First-principles data

Th<sub>2</sub>Si (#140); DFT-r2SCAN; unit cell volume (Z = 4): 327.2 Å³
wurtzite magnesium sulfide (#186); DFT (LDA); unit cell volume: 87.43 Å³; number of atoms in the cell: 4
ordered Cs<sub>0.5</sub>Na<sub>1.5</sub>S (#12); DFT-r2SCAN; conventional cell volume (24 atoms): 697.0 Å³; volume per atom: 29.04 Å³
scandium niobate (ScNbO<sub>4</sub>) (#119); MACE-MPA-0 (machine-learned potential); unit cell volume: 164.3 Å³; number of atoms in the cell: 12
BaSrAl2Nb2O10 (C2); SevenNet-0 (machine-learned potential); unit-cell volume: 455.0 Å³; number of formula units Z: 2; volume per atom: 14.22 Å³
Sc2Ge2O7 (P43212); MACE-MPA-0 (machine-learned potential); cell volume V: 523.7 Å³; number of formula units Z: 4
orthorhombic silicon diselenide (#72); r2SCAN+rVV10; cell volume (12 atoms): 335.8 Å³
hcp magnesium (#194); PW91; cell volume: 45.75 Å³; number of atoms in the cell: 2
Nb<sub>3</sub>Ir<sub>5</sub> (#38); DFT-r2SCAN; unit cell volume: 245.8 Å³; number of formula units Z: 2; volume per atom: 15.36 Å³
CdIn<sub>2</sub>HfO<sub>6</sub> (#187); DFT-PBEsol; cell volume V (10 atoms): 137.3 Å³
Pd<sub>6</sub>Ge<sub>2</sub>Si (#174); DFT-r2SCAN; volume of the conventional unit cell: 133.6 Å³; number of atoms in the cell: 9
AuCu3-type ScPd<sub>3</sub>; MACE-MPA-0 (machine-learned potential); conventional cell volume (Z = 1): 65.64 Å³
TaVO<sub>4</sub> (#31); DFT-PBEsol; volume of the conventional unit cell: 131.4 Å³; number of atoms in the cell: 12
Nd<sub>4</sub>Cd<sub>15</sub>S<sub>21</sub> (#157); DFT-r2SCAN; cell volume: 1052 Å³; number of formula units Z: 1
Li<sub>2</sub>InN (#63); DFT-PBE; unit cell volume: 218.1 Å³; number of atoms in the cell: 16; volume per atom: 13.63 Å³
DyRhCu (Imma); DFT-r2SCAN; cell volume (12 atoms): 201.0 Å³; volume per atom: 16.75 Å³